First-principles data

- K3RuH7 (Fmm2): r²SCAN atomic volume 13.6 A^3/atom
- Cu2RhS4 (Imma): r²SCAN Cu–S nearest-neighbor distance 2.26 Å, Rh–S nearest-neighbor distance 2.35 Å
- MgGaAlS4 (Pnma): r²SCAN crystallographic density D_x 3.06 g/cc, energy relative to competing phases -2 meV atom⁻¹, cohesive energy 4.10 eV per atom
- CsIrHF6 (P1): r2SCAN shifted to the HSE06 gap RI at 589 nm (vibration direction 49° from b) 1.53, refractive index n for 589 nm light polarised at 31° to the c axis 1.59, 589 nm refractive index along an indicatrix axis inclined at 20° to a 1.67
- C15H14N4O (P-1): r2SCAN+rVV10 m_e* 13.00 m_e
- FeAl5 (I4/mcm): r²SCAN CIELAB a* − b* 2.7
- Nb2NiSe4S2 (C2/m): r2SCAN+rVV10 B_0 42 GPa
- Na2In (C222_1): r²SCAN elastic stiffness constant C44 12.9 GPa, elastic stiffness constant C55 8.6 GPa, elastic stiffness constant C66 12.3 GPa